Calculated properties

According to LDA, B2 Ni2 Y1 [Fddd, no. 70] has a volume of the conventional unit cell of 466.3 Å³ and a number of formula units Z of 8.
At the r2SCAN+rVV10 level, Li2 Sb1 Tl1 [Fm-3m, no. 225] shows a unit cell volume (Z = 4) of 343.5 Å³.
At the PBE+D3(BJ) level, AgZn [R-3m] shows a volume of the unit cell (hexagonal axes, 6 atoms) of 92.90 Å³ and a volume per atom of 15.48 Å³.
According to PBE, CsCl-type ScPt has a unit cell volume of 36.06 Å³ and a number of formula units Z of 1.
At the SevenNet-l3i5 (machine-learned potential) level, Cu1 Nb1 [Pm-3m, no. 221] shows a unit-cell volume of 30.60 Å³, a number of formula units Z of 1 and a volume per atom of 15.30 Å³.
According to r2SCAN+U+rVV10, Bi2 Fe1 O6 Pd1 [Pc, no. 7] has a unit cell volume (40 atoms) of 556.4 Å³ and a volume per atom of 13.91 Å³.
At the r2SCAN+U level, Ba4CeMn3(PO4)8 [C2/m] shows a unit cell volume of 1330 Å³, a number of formula units Z of 2 and a volume per atom of 13.85 Å³.
According to r2SCAN+U, Ca2 Cr1 Mo1 O6 [C2/m, no. 12] has a conventional cell volume (20 atoms) of 227.2 Å³ and a volume per atom of 11.36 Å³.
At the HSEsol level, Fe2 Ga3 Ru1 [P4/mmm, no. 123] (remark: doubtful: it relaxed to a cell whose proportions differ from the given one's by over 8%) shows a volume of the conventional unit cell (Z = 1) of 78.81 Å³.
According to r2SCAN+rVV10, RbVO3 (rubidium metavanadate) [Pbcm, no. 57] has a volume of the conventional unit cell (20 atoms) of 332.8 Å³ and a volume per atom of 16.64 Å³.
At the PBE level, Al1 Ni1 [P3m1, no. 156] shows a unit cell volume of 77.30 Å³, a number of formula units Z of 3 and a volume per atom of 12.88 Å³.
According to PET-OMat-S (machine-learned potential), As3 B3 Ga1 Sb1 [R3m, no. 160] has a conventional cell volume (hexagonal axes, 24 atoms) of 418.6 Å³.